First-principles data

r2SCAN gives Y2GeS [#166] a lowest optical phonon at the zone centre (negative if imaginary) of 129.7 cm⁻¹. HSE06 gives CdAgPdHf [#216] a lowest optical phonon at the zone centre (negative if imaginary) of 94.57 cm⁻¹. PET-OMat-S (machine-learned potential) gives Mn2Ta [#139] a lowest optical phonon at the zone centre (negative if imaginary) of 145.2 cm⁻¹. PBEsol gives Pt2SrBaO6 [#38] (at the lattice parameters of BaCaPt2O6) a lowest optical phonon at the zone centre (negative if imaginary) of 89.96 cm⁻¹.